Computed values

Within phonons alone in PBEsol, at 300 K, ScCuAl4 (P4/mmm) is found to have an electron mean free path at 300 K of 16.7 nm.